Calculated properties

According to r²SCAN+U+rVV10, MnCoRbCl₆ [P1, #1] has an E_above_hull of 55 meV atom⁻¹ and a density of 2.76 g/cm3.
According to r²SCAN + SOC, Pd4PtAg [Fddd] has a platinum orbital moment m_orb for S ∥ c of 0.157 μ_B.
At the r²SCAN+rVV10 level, Ni₃CoGeSi₃ [Pm, #6] (on the lattice of CoPt3GeSi3) shows a D(E) averaged from about 0.2 eV below to about 0.2 eV above EF of 0.386 states/eV per atom.
According to MACE-MPA-0+D3(BJ) (machine-learned potential), ordered GaSe₀.₇₅S₀.₂₅ [C2/m, #12] has a wavenumber of the lowest-lying optical phonon at the Brillouin zone centre (negative if imaginary) of 22.69 cm^-1.
According to DFT (PBEsol), AlAu3O6 [P-1] (remark: doubtful: it relaxed to a cell whose proportions differ from the given one's by over 8%) has a me* of 1.23 m0.
At the r2SCAN meta-GGA level, the (101) surface plane of ZnNi₃Sc₄ [P4/mmm, #123] (half a plane of Ni termination above 2 Sc) shows a work function Φ of 3.29 eV.
At the r2SCAN meta-GGA level, the (112̄0) surface plane of PdMgLa [P6̄2m, #189] (half a plane of Mg termination above 2 Mg and, on the other side, half a plane of Mg termination above 2 La) shows a γ_avg of 0.98 J m-2 and an average of the principal surface stresses (mean of both faces, tension positive) of 1.1 N/m.
At the r2SCAN meta-GGA level, MnCoAl2 [P4/mmm] (remark: metallic, and in good metals electrons carry most of the heat) shows a carrier thermal conductivity LσT at 300 K calculated with PBEsol of 74 W/m-K, a bulk/shear modulus ratio of 1.31, a longitudinal speed of sound of 6.84 km s⁻¹, a transverse sound velocity of 4.20 km s⁻¹, an average sound velocity of 4.64 km s⁻¹, a Debye temperature of 595 K and a minimum phonon thermal conductivity of 1.6 W/m-K.